Task: estimate the r2SCAN result for tungsten dinitride (WN₂) (Fd-3m).
Answer: volume of the unit cell (Z = 8) 614.9 Å³

Task: estimate the PBEsol result for CdO (Fm-3m).
Answer: conventional cell volume (Z = 4) 103.1 Å³

Q: What does optPBE-vdW give for CGa₂Mo₂ (P6₃/mmc)?
A: The unit cell volume (Z = 2) is 148.7 Å³ and the volume per atom is 14.87 Å³.

Q: What does rev-vdW-DF2 give for S₆Sn₂Zr (C2/m)?
A: The unit cell volume is 416.0 Å³ and the number of formula units Z is 2.

Q: What does HSE06 give for BaCaTi2O6 (R3)?
A: The unit cell volume (hexagonal axes) is 366.0 Å³ and the number of atoms in the cell is 30.

Task: estimate the GFN1-xTB (tight binding) result for C₄Ti₃V (I4/mmm).
Answer: volume of the unit cell (16 atoms) 148.6 Å³

Q: What does r2SCAN give for Ag₃Co₂Hf₃ (P-62m)?
A: The conventional cell volume is 134.9 Å³ and the number of formula units Z is 1.

Task: estimate the SCAN result for AlNiTiW (F-43m).
Answer: volume of the conventional unit cell (Z = 4) 223.0 Å³

Q: What does r²SCAN+U give for Co4F15 (P1)?
A: The cell volume V (Z = 1) is 273.4 Å³ and the volume per atom is 14.39 Å³.

Task: estimate the PET-OMAD-S (machine-learned potential) result for BaAg3Si (I4mm).
Answer: unit cell volume 223.1 Å³, number of atoms in the cell 10 and volume per atom 22.31 Å³

Task: estimate the PBE result for Rb2WO4 (Fd-3m).
Answer: conventional cell volume (56 atoms) 1154 Å³ and volume per atom 20.60 Å³

Q: What does HSE06 give for BiIMn₃O₂₄Se₇ (P1)?
A: The volume of the unit cell is 566.3 Å³ and the number of formula units Z is 1.

Q: What does MS1 give for Ir₃MoTi₄ (I4/mmm)?
A: The volume of the conventional unit cell is 238.0 Å³, the number of formula units Z is 2 and the volume per atom is 14.87 Å³.

Q: What does LDA give for Pd₄S₅Se₃ (P3m1)?
A: The unit cell volume is 206.4 Å³ and the number of formula units Z is 1.

Task: estimate the rVV10 result for HfSb (P6₃/mmc).
Answer: unit cell volume (8 atoms) 201.6 Å³ and volume per atom 25.21 Å³

Task: estimate the optB86b-vdW result for NbO₄Zr (R-3m).
Answer: cell volume (hexagonal axes, Z = 3) 191.6 Å³

Task: estimate the rev-vdW-DF2 result for PtSiY₂ (Amm2).
Answer: conventional cell volume 176.9 Å³ and number of formula units Z 2

Task: estimate the optPBE-vdW result for LiLa2FeO6 (R-3) (remark: not the ground state).
Answer: cell volume (hexagonal axes, 30 atoms) 346.0 Å³

Task: estimate the r2SCAN result for MoNiTi₄ (P4/mmm).
Answer: volume of the conventional unit cell 91.92 Å³, number of formula units Z 1 and volume per atom 15.32 Å³

Task: estimate the r2SCAN result for ordered Sn₀.₅Ge₀.₅ (P-3m1).
Answer: unit-cell volume (8 atoms) 230.0 Å³

Task: estimate the r²SCAN+rVV10 result for CuGaTe₃Zn (Cm).
Answer: volume of the conventional unit cell (12 atoms) 327.8 Å³

Q: What does HSE06 give for AgBaSb (P6₃/mmc)?
A: The cell volume V (Z = 2) is 191.1 Å³ and the volume per atom is 31.85 Å³.

Q: What does r2SCAN give for CuNi₄SbSc₂Sn₄Ti₃ (Imm2)?
A: The volume of the unit cell is 540.0 Å³, the number of atoms in the cell is 30 and the volume per atom is 18.00 Å³.

Q: What does HSE12s+SOC give for CsCl-type LiPd?
A: The unit cell volume (2 atoms) is 26.39 Å³.